Simulation summary

Q: What does r2SCAN+rVV10 give for C12H9NO3 (P-1)?
A: The zz component of the N electric-field-gradient tensor in its principal axis system is -2.60 ×10²¹ V/m², the EFG asymmetry parameter η at the N site is 0.13, the magnitude of the N quadrupole coupling constant is 1.29 MHz and the frequency of the uppermost N NQR line is 1.01 MHz.

Q: What does r2SCAN+U+rVV10 give for NaTl3MnCl6 (R-3c)?
A: The zz component of the Mn electric-field-gradient tensor in its principal axis system is -0.59 ×10²¹ V/m², the EFG asymmetry parameter η at the Mn site is 0.00, the magnitude of the Mn quadrupole coupling constant is 4.68 MHz, the frequency of the uppermost Mn NQR line is 1.41 MHz, the zz component of the Cl electric-field-gradient tensor in its principal axis system is 4.14 ×10²¹ V/m² and the EFG asymmetry parameter η at the Cl site is 0.09.